- RbK5H6 (space group #12): r2SCAN unit cell volume (24 atoms) 560.9 Å³
- Pb3As4 (space group P-43m): PET-OMAD-S (machine-learned potential) unit cell volume (Z = 1) 194.2 Å³
- In4SbPBi2 (space group #82): HSE06 unit cell volume 542.4 Å³, number of formula units Z 2
- Ta3CN (space group #156): r²SCAN+rVV10 unit cell volume (Z = 1) 62.45 Å³, volume per atom 12.49 Å³